Calculated properties

formula; symmetry; functional; volume of the unit cell (hexagonal axes) [Å³]; number of atoms in the cell; volume per atom [Å³]
delafossite copper tantalum nitride; R-3m; r2SCAN meta-GGA; 149.1; 12; 12.43